Formula  Symmetry  Functional  Result
Ag2Cl6CuNa2  C2/m, no. 12  HSE06 hybrid DFT  calculated min. direct gap 1.73 eV
Pd4Sb2Sr  I4/mcm, no. 140  r2SCAN+rVV10  density ρ 8.91 g/cm³; formation energy with respect to competing phases 35 meV atom⁻¹; E_coh per atom 4.26 eV per atom; density of states at the Fermi level 0.44 per eV per atom